1. C13H14FNO7S [P21]: r2SCAN+rVV10 electron density of states mass 8.6 m_e, effective density of conduction states at 300 K 6.3e+20 per cm³, distance to the next conduction band 0.00 eV, hole mass 48 m_e, hole density of states mass 16 m_e, effective density of valence states at 300 K 1.5e+21 per cm³